Simulation summary

compound  space group  system  method  result
trigonal In<sub>4</sub>Co<sub>6</sub>BiAu  P3m1  -  PBEsol+DMFT  largest long-lived d-shell local moment in the paramagnetic state 1.781 μ_B; largest instantaneous d-shell magnetic moment 1.941 μ_B
monoclinic Al<sub>6</sub>PtNiRh<sub>4</sub>  C2/m  -  DFT (r2SCAN)  crystallographic density D<sub>x</sub> 8.648 g/cm³; ⟨d<sub>NN</sub>⟩ 2.568 Å; a-axis length 8.546 Å; b-axis lattice constant 5.833 Å; c-axis length 6.919 Å; interaxial angle β in the conventional cell 112.9 degrees
monoclinic lithium manganese hydroxysulfate  P2<sub>1</sub>/c  at 300 K  r²SCAN+U  lattice thermal conductivity κ<sub>L</sub> 2.8 W/(m·K); isotopically pure lattice thermal conductivity 2.8 W/(m·K); phonon thermal conductivity for a grain size of 100 nm 2.2 W/(m·K); thermal diffusivity of the lattice 1.1 mm²/s; volumetric specific heat at constant volume 2.48 MJ/(m³ K)
monoclinic Ca<sub>5</sub>SrTe<sub>6</sub>  C2/m  at 300 K  r²SCAN+rVV10  ω at 50% κ<sub>ph</sub> accumulation (100 nm grains) 60 cm-1; ω at 90% κ<sub>ph</sub> accumulation (100 nm grains) 96 cm-1